Calculated properties

Task: estimate the PBEsol result for Ba2ZrSnO6 in #123.
Answer: total (electronic + ionic) dielectric constant 34.0

Q: What does r2SCAN+rVV10 give for AcOCl (actinium oxychloride) in #129?
A: The conduction-band effective mass is 0.52 mₑ.

Task: estimate the r2SCAN result for TlAuI2 in I41/amd.
Answer: volume per atom 38.7 Å³ per atom

Task: estimate the HSE06 result for Ra2PbSn2S5 in #2.
Answer: calculated direct band gap 2.11 eV

Task: estimate the PET-OMAD-S (machine-learned potential) result for Ni2TlS2 in #139.
Answer: GH 12.63 GPa, E_Hill 35.24 GPa, c11 88.55 GPa, c12 48.62 GPa, c13 49.76 GPa and c33 53.79 GPa

Q: What does PBEsol give for C54 titanium disilicide in #70 (uniaxial [010] strain of +1.5%)?
A: The d_max from Ti to its first coordination shell is 2.792 Å and the average transverse strain is -0.087 %.

Task: estimate the r2SCAN result for Ca8Se7 in Fm-3m.
Answer: volume per atom 27.6 Å³ per atom

Task: estimate the PBEsol result for cubic boron antimonide.
Answer: calculated energy gap 0.65 eV

Task: estimate the r2SCAN+rVV10 result for Rb2HgGeTe4 in #121.
Answer: bulk elastic modulus 21 GPa

Task: estimate the PBEsol result for NiPtZn2 in Pmmm.
Answer: electrical resistivity of a square nanowire 8 nm wide at 300 K 11.7 μΩ-cm

Q: What does r2SCAN+D4 give for Cd(NH3)2Cl2 (diamminedichlorocadmium) in #12?
A: The theoretical density is 2.74 g/cm³ and the energy above the lowest-energy combination of other phases is -66 meV per atom.

Q: What does PBEsol give for hexagonal lanthanum oxysulphide?
A: The calculated energy gap is 2.98 eV.

Task: estimate the r2SCAN result for MgCdS2 in #166.
Answer: conduction-band effective mass 0.31 mₑ

Task: estimate the HSE06 result for KLiTiO3 in #15.
Answer: total (electronic + ionic) dielectric constant 12.5

Q: What does PET-OMat-S (machine-learned potential) give for HfNbCSi in #123?
A: The formation enthalpy is -0.10 eV atom⁻¹.

Task: estimate the PBEsol result for TiSi2C3 in #156 (remark: doubtful).
Answer: ⟨ε∞⟩ 11.50 and n∞ (orientational average) 3.390